First-principles data

Task: estimate the r2SCAN meta-GGA result for hexagonal HfMoN2 in P-6m2, hexagonal.
Answer: volume of the conventional unit cell 43.11 Å³ and number of atoms in the cell 4

Q: What does r2SCAN meta-GGA give for tetragonal VPd6Te2 in I4mm, tetragonal?
A: The volume of the conventional unit cell (Z = 2) is 328.1 Å³ and the volume per atom is 18.23 Å³.

Q: What does DFT (PBE) give for tetragonal Cd2SeS in P-4m2, tetragonal?
A: The volume of the conventional unit cell is 110.7 Å³, the number of formula units Z is 1 and the volume per atom is 27.67 Å³.

Task: estimate the DFT (PBEsol) result for Sr2CeAu6Ge6 in Fmmm.
Answer: volume of the conventional unit cell 1240 Å³ and number of formula units Z 4

Q: What does r2SCAN meta-GGA give for Gd7GaMo12O48 in Cm?
A: The volume of the conventional unit cell (Z = 2) is 2313 Å³.

Q: What does HSE06 hybrid DFT give for tetragonal RuNiCu4 in P4/mmm, tetragonal?
A: The volume of the conventional unit cell (6 atoms) is 71.50 Å³.

Task: estimate the BEEF-vdW result for hexagonal HfZrCu2Ga2 in P-6m2, hexagonal.
Answer: volume of the conventional unit cell 200.4 Å³ and number of formula units Z 2

Task: estimate the r2SCAN meta-GGA result for orthorhombic SrCaIr4Ge4 in Cmmm, orthorhombic.
Answer: volume of the conventional unit cell (20 atoms) 368.9 Å³

Q: What does r2SCAN+D3(BJ) give for monoclinic WMoS2Se2 in Pm, monoclinic?
A: The volume of the conventional unit cell is 231.3 Å³ and the number of formula units Z is 2.

Task: estimate the r2SCAN meta-GGA result for bcc rhodium.
Answer: volume of the conventional unit cell 28.58 Å³ and number of atoms in the cell 2

Task: estimate the HSE06+D3 result for monoclinic Li2In2SiSe6 in Cc, monoclinic.
Answer: volume of the conventional unit cell (Z = 4) 1045 Å³

Task: estimate the r2SCAN meta-GGA result for orthorhombic NbGaSi in Fdd2, orthorhombic.
Answer: volume of the conventional unit cell (Z = 8) 372.7 Å³

Q: What does DFT (PBEsol) give for orthorhombic AgAuS in Cmcm, orthorhombic?
A: The volume of the conventional unit cell is 240.4 Å³ and the number of formula units Z is 4.

Q: What does r2SCAN meta-GGA give for rhombohedral CaCu5In in R-3m, rhombohedral?
A: The volume of the conventional unit cell (hexagonal axes) is 649.3 Å³ and the number of atoms in the cell is 42.

Task: estimate the DFT-LDA result for hexagonal TiNbN2 in P-6m2, hexagonal.
Answer: volume of the conventional unit cell 39.61 Å³, number of atoms in the cell 4 and volume per atom 9.902 Å³

Task: estimate the r2SCAN meta-GGA result for Magnéli phase tetravanadium heptoxide.
Answer: volume of the conventional unit cell (Z = 2) 220.2 Å³ and volume per atom 10.01 Å³

Q: What does r2SCAN+rVV10 give for monoclinic CsZr2Se4 in P2/m, monoclinic?
A: The volume of the conventional unit cell (7 atoms) is 217.5 Å³.

Q: What does SevenNet-0 (machine-learned potential) give for rhombohedral CsRb2AsF6 in R3, rhombohedral?
A: The volume of the conventional unit cell (hexagonal axes, 30 atoms) is 649.8 Å³.

Q: What does HSE06 hybrid DFT give for Ni2CoCuIn8 in P422?
A: The volume of the conventional unit cell (12 atoms) is 225.0 Å³ and the volume per atom is 18.75 Å³.

Task: estimate the rSCAN result for tetragonal La2Bi in I4/mmm, tetragonal.
Answer: volume of the conventional unit cell 413.1 Å³ and number of formula units Z 4

Q: What does DFT (PBEsol) give for Ge3C in P-4m2?
A: The volume of the conventional unit cell (Z = 1) is 67.31 Å³.

Task: estimate the r2SCAN+rVV10 result for trigonal HfNi2As2 in P-3m1, trigonal.
Answer: volume of the conventional unit cell (Z = 1) 78.31 Å³ and volume per atom 15.66 Å³

Q: What does r2SCAN+rVV10 give for rocksalt lanthanum antimonide in Fm-3m, cubic?
A: The volume of the conventional unit cell (8 atoms) is 278.7 Å³.

Task: estimate the BEEF-vdW result for trigonal LaCuS2 in P3m1, trigonal.
Answer: volume of the conventional unit cell 93.94 Å³, number of atoms in the cell 4 and volume per atom 23.48 Å³

Task: estimate the MACE-MPA-0 (machine-learned potential) result for rhombohedral TaWCN in R3m, rhombohedral.
Answer: volume of the conventional unit cell (hexagonal axes, Z = 3) 128.0 Å³

Q: What does r2SCAN meta-GGA give for FeAg8 in I4/mmm?
A: The volume of the conventional unit cell is 304.0 Å³ and the number of atoms in the cell is 18.

Task: estimate the BLYP result for spinel zinc thiochromite.
Answer: volume of the conventional unit cell 1062 Å³, number of formula units Z 8 and volume per atom 18.97 Å³

Task: estimate the PBE+D3 result for orthorhombic Ga3AsSb2 in Imm2, orthorhombic.
Answer: volume of the conventional unit cell (12 atoms) 327.5 Å³

Q: What does rev-vdW-DF2 give for tetragonal ordered GeTe0.5Se0.5 in P4/mmm, tetragonal?
A: The volume of the conventional unit cell (4 atoms) is 98.62 Å³.

Task: estimate the DFT (PBEsol) result for cubic La3LuS4 in Pm-3m, cubic.
Answer: volume of the conventional unit cell (Z = 1) 185.4 Å³

Task: estimate the r2SCAN meta-GGA result for hexagonal V2IrC in P6_3/mmc, hexagonal.
Answer: volume of the conventional unit cell (Z = 2) 91.04 Å³

Q: What does DFT (PBEsol) give for monoclinic Mg3BiI3 in Pm, monoclinic?
A: The volume of the conventional unit cell (Z = 1) is 278.8 Å³.